DFT results

Q: What does r²SCAN with HSE06 band edges give for phosphorus incorporated on the sulfur sublattice in ordered BeSe$_{0.5}$S$_{0.5}$ (I-42d)?
A: The (0/−1) acceptor level above the valence band is 1.20 eV and the (0/−1) acceptor level below the conduction band is 2.50 eV.

Task: estimate the DD-RSH-CAM result for phosphorus incorporated on the sulfur sublattice in AsS$_{2}$ (P2$_{1}$) (2a site at (0.4, 0.82, 0.25)) (remark: further charges may be stable).
Answer: (+1/−1) transition level above the valence band 0.92 eV and (+1/−1) transition level below the conduction band 1.36 eV

Q: What does HSE06 give for interstitial Li in wurtzite BP (P63mc)?
A: The (+1/0) donor level above the valence band is 1.65 eV and the (+1/0) donor level below the conduction band is 0.06 eV.

Q: What does HSE06 give for aluminum incorporated on the titanium sublattice in Zn$_{2}$Ti$_{3}$O$_{8}$ (P4$_{3}$32) (remark: further charges may be stable)?
A: The (+1/−1) transition level above the valence band is 1.02 eV and the (+1/−1) transition level below the conduction band is 3.39 eV.

Q: What does r²SCAN with HSE06 band edges give for carbon incorporated on the oxygen sublattice in Wadsley–Roth Nb$_{9}$O$_{21}$(PO$_{4}$) (I-4) (8g site at (0.05, 0.12, -0.0)) (remark: By its imaginary polar vibration the perfect crystal would distort at 0 K, and these numbers are for the undistorted form)?
A: The (+4/+2) transition level above the valence band is 2.96 eV and the (+2/+1) double donor level above the valence band is 2.98 eV.

Task: estimate the DD-RSH-CAM result for Li on Cd's site in Hg3CdS4 (I-42m).
Answer: (+1/−1) transition level above the valence band 0.45 eV and (+1/−1) transition level below the conduction band 0.55 eV

Q: What does HSE06 give for S on Bi's site in AcBi3S6 (P21/m) (site 2e at 0.34 0.25 0.9)?
A: The (+1/−1) transition level above the valence band is 1.08 eV and the (+1/−1) transition level below the conduction band is 0.96 eV.

Task: estimate the HSE06 result for Si vacancy in Ag2BeSiS4 (I-4) (remark: further charges may be stable).
Answer: (+2/0) transition level above the valence band 0.86 eV, (+2/0) transition level below the conduction band 2.52 eV, (0/−3) transition level above the valence band 1.72 eV, (0/−3) transition level below the conduction band 1.66 eV, (−3/−4) transition level above the valence band 2.57 eV and (−3/−4) transition level below the conduction band 0.81 eV

Task: estimate the PBE0 result for a nitrogen–carbon defect pair (N$_{\mathrm{B}}$–C$_{\mathrm{B}}$) in hexagonal BN.
Answer: (+2/+1) double donor level above the valence band 0.98 eV, (+1/0) donor level above the valence band 3.18 eV and (0/−1) acceptor level above the valence band 4.89 eV

Task: estimate the r2SCAN result for a hafnium–aluminum defect pair (Hf$_{\mathrm{Ge}}$–Al$_{\mathrm{Ge}}$) in quartz-type GeO$_{2}$.
Answer: (0/−1) acceptor level above the valence band 0.99 eV

Q: What does r²SCAN with HSE06 band edges give for lithium incorporated on the beryllium sublattice in Be$_{2}$C (Fm-3m)?
A: The (0/−1) acceptor level above the valence band is 0.05 eV and the (0/−1) acceptor level below the conduction band is 1.86 eV.

Q: What does DD-RSH-CAM give for the antimony self-interstitial in Ca$_{2}$Sb$_{2}$O$_{7}$ (Imma) (remark: further charges may be stable)?
A: The (+5/+3) transition level above the valence band is 2.24 eV, the (+5/+3) transition level below the conduction band is 3.20 eV, the (+3/+2) triple donor level above the valence band is 4.33 eV, the (+3/+2) triple donor level below the conduction band is 1.11 eV and the (+2/+1) double donor level above the valence band is 5.31 eV.

Q: What does r²SCAN with HSE06 band edges give for Ce on Bi's site in Bi4V2O11 (Cm) (site 4b at 0 0.16 0) (remark: The perfect crystal gains by a distortion that a defect or a carrier set off in another calculation, so it is probably unstable at 0 K, and these numbers are for the undistorted form)?
A: The (+1/0) donor level above the valence band is 2.05 eV, the (+1/0) donor level below the conduction band is 1.64 eV and the (0/−1) acceptor level above the valence band is 2.90 eV.

Task: estimate the HSE06 result for oxygen incorporated on the nitrogen site in amorphous Al$_{50}$N$_{50}$ (avg. over sites) (remark: this method failed its lab check in oxides; a learned potential made the glass; the carrier often lies away from the defect).
Answer: (+1/0) donor level above the valence band 2.94 eV, (+1/0) donor level below the conduction band 0.57 eV, (0/−1) acceptor level above the valence band 2.82 eV, (0/−1) acceptor level below the conduction band 0.70 eV, (+1/−1) transition level above the valence band 2.88 eV and (+1/−1) transition level below the conduction band 0.64 eV

Q: What does HSE06 give for a lanthanum–carbon defect pair (La$_{\mathrm{Hf}}$–C$_{\mathrm{O}}$) in monoclinic HfO$_{2}$?
A: The (+3/+2) triple donor level above the valence band is 3.04 eV, the (+3/+2) triple donor level below the conduction band is 2.65 eV, the (+2/0) transition level above the valence band is 3.06 eV, the (+2/0) transition level below the conduction band is 2.63 eV, the (0/−1) acceptor level above the valence band is 3.22 eV and the (0/−1) acceptor level below the conduction band is 2.46 eV.

Q: What does HSE06 give for strontium incorporated on the silver sublattice in Dy$_{3}$AgGeS$_{7}$ (P6$_{3}$) (remark: 4f levels left out)?
A: The (+1/−1) transition level above the valence band is 2.41 eV and the (+1/−1) transition level below the conduction band is 0.52 eV.

Task: estimate the r²SCAN+rVV10 with HSE06 band edges result for silicon incorporated on the gallium sublattice in MgGa$_{2}$SnAs$_{4}$ (I-42m).
Answer: (+1/0) donor level above the valence band 1.16 eV and (+1/0) donor level below the conduction band 0.01 eV

Task: estimate the DD-RSH-CAM result for Mg on Ga's site in Ga2O3 (Pbcn).
Answer: (+1/−1) transition level above the valence band 1.93 eV and (+1/−1) transition level below the conduction band 3.52 eV

Task: estimate the HSE06 result for La on Ba's site in Ba2PtZrO6 (Fm-3m) (remark: further charges may be stable).
Answer: (+1/0) donor level above the valence band 2.81 eV and (+1/0) donor level below the conduction band 0.50 eV

Task: estimate the HSE06 result for erbium incorporated on the silver sublattice in ordered AgIn$_{0.5}$Ga$_{0.5}$Se$_{2}$ (I-4) (2a site at (0, 0, 0)) (remark: further charges may be stable; 4f levels left out).
Answer: (+2/+1) double donor level above the valence band 1.14 eV, (+2/+1) double donor level below the conduction band 0.05 eV, (+1/0) donor level above the valence band 1.17 eV and (+1/0) donor level below the conduction band 0.01 eV

Q: What does r²SCAN with HSE06 band edges give for an yttrium-site vacancy in Y$_{3}$ScO$_{6}$ (Cmc2$_{1}$) (8b (0.2, 0.39, 0.05))?
A: The (−1/−3) transition level above the valence band is 1.90 eV and the (−1/−3) transition level below the conduction band is 3.50 eV.

Q: What does r²SCAN with HSE06 band edges give for the oxygen self-interstitial in LiCuO (I4/mmm)?
A: The (−1/−2) double acceptor level above the valence band is 2.18 eV and the (−1/−2) double acceptor level below the conduction band is 0.11 eV.

Task: estimate the DD-RSH-CAM result for magnesium incorporated on the sodium sublattice in KNa$_{2}$O(OH) (I4mm).
Answer: (+1/0) donor level above the valence band 6.09 eV, (+1/0) donor level below the conduction band 0.04 eV, (0/−1) acceptor level above the valence band 6.13 eV and (0/−1) acceptor level below the conduction band 0.00 eV

Task: estimate the r²SCAN with HSE06 band edges result for F on S's site in Cu2In2Se3S (C2).
Answer: (+1/0) donor level above the valence band 0.87 eV and (+1/0) donor level below the conduction band 0.01 eV